With r2SCAN meta-GGA, we obtain for Sc6MgRh5 in Immm an elastic constant (C44) of 52.4 GPa, an elastic constant (C55) of 50.1 GPa and an elastic constant (C66) of 50.7 GPa. Calculations on the Cr-Rh-Cu-Ga compound CrRh4CuGa2 in P4/mmm, No. 123 with r2SCAN meta-GGA yield an elastic constant (C11) of 356 GPa, an elastic constant (C12) of 104 GPa, an elastic constant (C13) of 183 GPa, an elastic constant (C33) of 276 GPa, an elastic constant (C44) of 127 GPa and an elastic constant (C66) of 51.1 GPa. With r2SCAN meta-GGA, we obtain for the Sr-Ag-Ga compound Sr3Ag2Ga4 in C2/m, No. 12 an elastic constant (C11) of 75.0 GPa, an elastic constant (C12) of 38.8 GPa, an elastic constant (C13) of 16.7 GPa, an elastic constant (C22) of 84.3 GPa, an elastic constant (C23) of 36.6 GPa and an elastic constant (C33) of 72.7 GPa. With r2SCAN meta-GGA, we obtain for lanthanum manganese scandium sulfide (La2MnScS5) in Cmc21, No. 36 an elastic constant (C11) of 135 GPa, an elastic constant (C12) of 47.8 GPa, an elastic constant (C13) of 61.3 GPa, an elastic constant (C22) of 108 GPa, an elastic constant (C23) of 51.6 GPa and an elastic constant (C33) of 109 GPa. With r2SCAN meta-GGA, we obtain for the La-Mg-Co-Pd compound La2Mg4CoPd in Amm2, No. 38 an elastic constant (C44) of 26.0 GPa, an elastic constant (C55) of 29.0 GPa and an elastic constant (C66) of 49.1 GPa. Calculations on strontium yttrium tungsten oxide (Sr2YWO6) in P21/c, No. 14 with r2SCAN+U yield an elastic constant (C44) of 59.0 GPa, an elastic constant (C55) of 69.3 GPa, an elastic constant (C66) of 89.6 GPa, an elastic constant (C15) of -0.4 GPa, an elastic constant (C25) of 3.6 GPa and an elastic constant (C35) of -7.1 GPa. With r2SCAN meta-GGA, we obtain for gallium arsenide (GaAs) an elastic constant (C11) of 117 GPa, an elastic constant (C12) of 50.3 GPa and an elastic constant (C44) of 60.4 GPa. Experiment gives it a C11 of 118.1 GPa (zincblende, single crystal, pure), a C12 of 53.8 GPa (zinc blende, 300 K) and a C44 of 59.6 GPa (cubic, 298 K). Calculations on C4H12Br4Se2Te in P21/c with r2SCAN+rVV10 yield an elastic constant (C44) of 6.3 GPa, an elastic constant (C55) of 1.7 GPa, an elastic constant (C66) of 8.4 GPa, an elastic constant (C15) of 0.1 GPa, an elastic constant (C25) of 1.4 GPa and an elastic constant (C35) of 3.1 GPa. With r2SCAN meta-GGA, we obtain for CaPdGeO5 in C2/c (remark: elastically unstable) an elastic constant (C11) of 185 GPa, an elastic constant (C12) of 80.0 GPa, an elastic constant (C13) of 57.3 GPa, an elastic constant (C22) of 283 GPa, an elastic constant (C23) of 83.4 GPa and an elastic constant (C33) of 197 GPa. With r2SCAN+rVV10, we obtain for La8SiBi5 in I-4, No. 82 an elastic constant (C16) of 1.2 GPa. With r2SCAN+U, we obtain for magnesium cobalt niobium oxide (Mg2CoNb2O8) in C2/c, No. 15 an elastic constant (C11) of 238 GPa, an elastic constant (C12) of 106 GPa, an elastic constant (C13) of 102 GPa, an elastic constant (C22) of 249 GPa, an elastic constant (C23) of 110 GPa and an elastic constant (C33) of 280 GPa. With r2SCAN+U, we obtain for MgV4O8F4 in P1, No. 1 an elastic constant (C44) of 41.3 GPa, an elastic constant (C55) of 47.1 GPa, an elastic constant (C66) of 36.8 GPa, an elastic constant (C14) of 7.0 GPa, an elastic constant (C15) of 10.6 GPa and an elastic constant (C16) of -3.9 GPa. With r2SCAN meta-GGA, we obtain for Y8P3NSe3 in R-3m an elastic constant (C11) of 156 GPa, an elastic constant (C12) of 41.4 GPa, an elastic constant (C13) of 53.9 GPa, an elastic constant (C33) of 130 GPa, an elastic constant (C44) of 65.5 GPa and an elastic constant (C14) of -19.7 GPa. Calculations on indium telluride (In4Te3) in Pnnm, No. 58 with r2SCAN+rVV10 yield an elastic constant (C44) of 30.2 GPa, an elastic constant (C55) of 16.8 GPa and an elastic constant (C66) of 17.5 GPa. Calculations on Ru2TiGe in Fm-3m with r2SCAN meta-GGA yield an elastic constant (C11) of 443 GPa, an elastic constant (C12) of 153 GPa and an elastic constant (C44) of 126 GPa. With r2SCAN+rVV10, we obtain for FePS3 in C2/m, No. 12 an elastic constant (C11) of 131 GPa, an elastic constant (C12) of 33.3 GPa, an elastic constant (C13) of 6.9 GPa, an elastic constant (C22) of 136 GPa, an elastic constant (C23) of 8.2 GPa and an elastic constant (C33) of 37.4 GPa. Calculations on C4H10O6Zn in C2/c, No. 15 with r2SCAN+rVV10 yield an elastic constant (C46) of -4.2 GPa. Calculations on bismuth gallium sulfide (Bi3GaS6) in Cmc21, No. 36 with r2SCAN+rVV10 and r2SCAN yield an elastic constant (C44) of 18.7 GPa, an elastic constant (C55) of 18.2 GPa and an elastic constant (C66) of 15.3 GPa. With r2SCAN meta-GGA, we obtain for YAgIn6 in Cmmm (remark: elastically unstable) an elastic constant (C11) of 66.0 GPa, an elastic constant (C12) of 41.1 GPa, an elastic constant (C13) of 54.3 GPa, an elastic constant (C22) of 65.2 GPa, an elastic constant (C23) of 36.6 GPa and an elastic constant (C33) of 84.7 GPa. With r2SCAN meta-GGA, we obtain for copper magnesium zinc fluoride (CuMgZnF6) in P42nm, No. 102 (remark: elastically unstable) an elastic constant (C11) of 145 GPa, an elastic constant (C12) of 103 GPa, an elastic constant (C13) of 89.8 GPa, an elastic constant (C33) of 189 GPa, an elastic constant (C44) of -18.2 GPa and an elastic constant (C66) of 93.3 GPa. With r2SCAN meta-GGA, we obtain for the Mg-Ir-Pd-Sn compound MgIrPdSn in F-43m, No. 216 (remark: elastically unstable) an elastic constant (C11) of 154 GPa, an elastic constant (C12) of 160 GPa and an elastic constant (C44) of 84.3 GPa. With r2SCAN meta-GGA, we obtain for NaMg3(HAsO4)2(AsO4) in C2/c, No. 15 an elastic constant (C44) of 37.4 GPa, an elastic constant (C55) of 55.5 GPa, an elastic constant (C66) of 44.4 GPa, an elastic constant (C15) of 6.8 GPa, an elastic constant (C25) of 4.7 GPa and an elastic constant (C35) of -9.0 GPa. With r2SCAN+rVV10 and r2SCAN, we obtain for SnGe3S4 in Pm, No. 6 an elastic constant (C46) of 2.0 GPa. Calculations on tungsten aluminum silicide (WAlSi) in P3212, No. 153 with r2SCAN meta-GGA yield an elastic constant (C11) of 404 GPa, an elastic constant (C12) of 89.3 GPa, an elastic constant (C13) of 98.7 GPa, an elastic constant (C33) of 481 GPa, an elastic constant (C44) of 110 GPa and an elastic constant (C15) of -4.8 GPa. With r2SCAN meta-GGA, we obtain for zinc vanadium nitride (Zn2VN3) in Cmc21, No. 36 an elastic constant (C11) of 269 GPa, an elastic constant (C12) of 119 GPa, an elastic constant (C13) of 115 GPa, an elastic constant (C22) of 265 GPa, an elastic constant (C23) of 128 GPa and an elastic constant (C33) of 285 GPa. Calculations on Pd2AuIn4 in R-3m with r2SCAN meta-GGA yield an elastic constant (C11) of 93.4 GPa, an elastic constant (C12) of 86.1 GPa, an elastic constant (C13) of 78.0 GPa, an elastic constant (C33) of 139 GPa, an elastic constant (C44) of 35.5 GPa and an elastic constant (C14) of 3.0 GPa. With r2SCAN meta-GGA, we obtain for the Hf-Ni-Pd compound HfNi4Pd in F-43m, No. 216 an elastic constant (C11) of 333 GPa, an elastic constant (C12) of 148 GPa and an elastic constant (C44) of 106 GPa. With r2SCAN meta-GGA, we obtain for the Au-In-Sn compound Au2In3Sn in R3m, No. 160 an elastic constant (C11) of 96.6 GPa, an elastic constant (C12) of 57.7 GPa, an elastic constant (C13) of 54.7 GPa, an elastic constant (C33) of 97.4 GPa, an elastic constant (C44) of 19.0 GPa and an elastic constant (C14) of -2.2 GPa. Calculations on the Mg-Ni-Ir compound Mg2Ni3Ir in R-3m, No. 166 with r2SCAN meta-GGA yield an elastic constant (C11) of 249 GPa, an elastic constant (C12) of 86.8 GPa, an elastic constant (C13) of 107 GPa, an elastic constant (C33) of 287 GPa, an elastic constant (C44) of 72.3 GPa and an elastic constant (C14) of 17.3 GPa. Calculations on C20H22N4O6 in P-1, No. 2 with r2SCAN+rVV10 yield an elastic constant (C44) of 6.7 GPa, an elastic constant (C55) of 6.9 GPa, an elastic constant (C66) of 6.8 GPa, an elastic constant (C14) of 0.7 GPa, an elastic constant (C15) of -1.1 GPa and an elastic constant (C16) of -2.1 GPa. With r2SCAN meta-GGA, we obtain for the La-Mg-Zn compound LaMgZn17 in R3m, No. 160 an elastic constant (C11) of 147 GPa, an elastic constant (C12) of 56.1 GPa, an elastic constant (C13) of 51.4 GPa, an elastic constant (C33) of 130 GPa, an elastic constant (C44) of 43.5 GPa and an elastic constant (C14) of 1.6 GPa. Calculations on C5H8BrIN2OS in P-1, No. 2 with r2SCAN+rVV10 yield an elastic constant (C45) of -1.0 GPa, an elastic constant (C46) of 0.2 GPa and an elastic constant (C56) of 2.7 GPa.